DFT results

HSE06 hybrid DFT gives a random alloy of AlN0.967As0.033 in P63mc a calculated band gap of 4.29 eV.
r2SCAN meta-GGA predicts that rhombohedral ZnAuPtY in R3m (remark: metallic, and in good metals electrons carry most of the heat) has a K/μ of 3.07, a longitudinal sound velocity of 3.61 km s⁻¹, a transverse elastic wave velocity v_t of 1.72 km s⁻¹, an average sound velocity of 1.93 km s⁻¹, a Θ_D of 214 K and a minimum lattice thermal conductivity κ_min of 0.54 W/(m·K).
r²SCAN+U gives orthorhombic Mo₁₂VIn₁₁O₄₈ in Cmmm a ρ of 6.25 g/cm3 and a signed distance to the hull of all other phases (positive above) of 14 meV/atom.
r2SCAN meta-GGA predicts that orthorhombic In₂Pt₃Sc in Cmmm has a real part of the relative permittivity at 633 nm of -0.67 and an imaginary part of the dielectric function at 633 nm of 22.
r2SCAN meta-GGA predicts that orthorhombic Au₂PtMg₆ in Immm has an average volume of magnesium atoms by Bader partitioning of 7.5 Å3, an average volume of platinum atoms by Bader partitioning of 49.9 Å3 and an average volume of gold atoms by Bader partitioning of 48.2 Å3.
r2SCAN meta-GGA predicts that tetragonal ZnAuNi₂ in P4/mmm has a logarithmic derivative of the magnetic moment with respect to volume of 1.32 and a bulk modulus (K) of 178 GPa.
r²SCAN with HSE06 band edges gives a magnesium-on-indium substitution (Mg_In) in orthorhombic InLaSrO₄ in Pca2₁ (in the growth that favours it most) (remark: further charges may be stable) an energy of formation for net charge +1 with the electron chemical potential at the VBM of 1.24 eV and an energy of formation for net charge -1 with the electron chemical potential at the VBM of 2.00 eV.
TASK gives tetragonal Hg₃Pb₂Te₅ in I-4m2 a conduction-band effective mass of 0.34 m_e.